When conduction electrons in La₂O₃ (lanthana) (R-3c) is calculated with HSE06+SOC, the thermopower S with 1e+18 carriers/cm³ at 900 K is -603 μV/K, the thermopower S with 1e+19 carriers/cm³ at 900 K is -406 μV/K, the thermopower S with 1e+20 carriers/cm³ at 900 K is -227 μV/K and the thermopower S with 1e+21 carriers/cm³ at 900 K is -133 μV/K.
We ran HSE06+SOC on conduction electrons in β-silver telluride (P2₁/c) and found that its thermopower S with 1e+18 carriers/cm³ at 900 K is -17 μV/K and its thermopower S with 1e+19 carriers/cm³ at 900 K is -39 μV/K.
We ran HSE06+SOC on electrons in PtAsP (P213) and found that its thermopower S with 1e+18 carriers/cm³ at 900 K is -612 μV/K, its thermopower S with 1e+19 carriers/cm³ at 900 K is -443 μV/K, its thermopower S with 1e+20 carriers/cm³ at 900 K is -266 μV/K and its thermopower S with 1e+21 carriers/cm³ at 900 K is -149 μV/K.
When hole carriers in sodium samarium bromide Na₃SmBr₆ (R-3) is calculated with HSE, the thermopower S with 1e+18 carriers/cm³ at 900 K is 853 μV/K, the thermopower S with 1e+19 carriers/cm³ at 900 K is 655 μV/K, the thermopower S with 1e+20 carriers/cm³ at 900 K is 457 μV/K and the thermopower S with 1e+21 carriers/cm³ at 900 K is 260 μV/K.
When electrons in HfSnO4 (I41md) is calculated with r2SCAN+SOC, the thermopower S with 1e+18 carriers/cm³ at 900 K is -504 μV/K, the thermopower S with 1e+19 carriers/cm³ at 900 K is -308 μV/K and the thermopower S with 1e+20 carriers/cm³ at 900 K is -133 μV/K.
When electrons in monoclinic SiAs (C2/m) is calculated with r2SCAN+SOC (remark: The undoped crystal's own electrons and holes change the coefficient by 10 μV/K or more up to 10¹⁸ per cm³ at 900 K, and the second set's often at heavier doping and lower temperature too. Those values hang on the gap, and on giving electrons and holes the same relaxation time. r2SCAN usually makes a gap too narrow. HSE06 gives these bands a gap of 1.52 eV), the thermopower S with 1e+18 carriers/cm³ at 900 K is -690 μV/K, the thermopower S with 1e+19 carriers/cm³ at 900 K is -503 μV/K, the thermopower S with 1e+20 carriers/cm³ at 900 K is -312 μV/K and the thermopower S with 1e+21 carriers/cm³ at 900 K is -146 μV/K.
We ran r2SCAN+SOC on conduction electrons in B1 S4 Sb1 Sn1 (P2₁) and found that its thermopower S with 1e+18 carriers/cm³ at 900 K is -692 μV/K, its thermopower S with 1e+19 carriers/cm³ at 900 K is -494 μV/K and its thermopower S with 1e+20 carriers/cm³ at 900 K is -302 μV/K.
We ran HSE06+SOC on electrons in Yb4Mg3H14 (P-62m) and found that its thermopower S with 1e+18 carriers/cm³ at 900 K is -730 μV/K, its thermopower S with 1e+19 carriers/cm³ at 900 K is -532 μV/K, its thermopower S with 1e+20 carriers/cm³ at 900 K is -335 μV/K and its thermopower S with 1e+21 carriers/cm³ at 900 K is -151 μV/K.
We ran HSE06+SOC on conduction electrons in Ca4 F5 N1 (Immm) and found that its thermopower S with 1e+18 carriers/cm³ at 900 K is -557 μV/K, its thermopower S with 1e+19 carriers/cm³ at 900 K is -360 μV/K and its thermopower S with 1e+20 carriers/cm³ at 900 K is -175 μV/K.
We ran HSE06+SOC on holes in Pd2P2O7 (C2/c) (remark: The holes are so heavy that they may hop rather than move in bands, which the calculation assumes) and found that its thermopower S with 1e+18 carriers/cm³ at 900 K is 837 μV/K, its thermopower S with 1e+19 carriers/cm³ at 900 K is 639 μV/K, its thermopower S with 1e+20 carriers/cm³ at 900 K is 440 μV/K and its thermopower S with 1e+21 carriers/cm³ at 900 K is 239 μV/K.
When hole carriers in intermetallic CaBi₂ (Cmcm) is calculated with r2SCAN+SOC (remark: The undoped crystal's own electrons and holes change the coefficient by 10 μV/K or more up to 10²¹ per cm³ at 300 K, up to 10²¹ at 600 K and up to 10²¹ at 900 K, and the second set's often at heavier doping and lower temperature too. Those values, of which some even have their sign reversed, hang on the overlap, and on giving electrons and holes the same relaxation time. r2SCAN can close a real gap), the thermopower S with 1e+18 carriers/cm³ at 900 K is -36 μV/K, the thermopower S with 1e+19 carriers/cm³ at 900 K is -36 μV/K, the thermopower S with 1e+20 carriers/cm³ at 900 K is -37 μV/K and the thermopower S with 1e+21 carriers/cm³ at 900 K is -32 μV/K.
We ran r2SCAN+SOC on holes in K3PdH5 (P4/mbm) and found that its thermopower S with 1e+18 carriers/cm³ at 900 K is 738 μV/K, its thermopower S with 1e+19 carriers/cm³ at 900 K is 540 μV/K, its thermopower S with 1e+20 carriers/cm³ at 900 K is 344 μV/K and its thermopower S with 1e+21 carriers/cm³ at 900 K is 160 μV/K.